Computed values

With DFT-LDA, we obtain for Al1 Au1 Cl6 Na2 in #123 a cell volume V of 240.5 Å³, a number of formula units Z of 1 and a volume per atom of 24.05 Å³.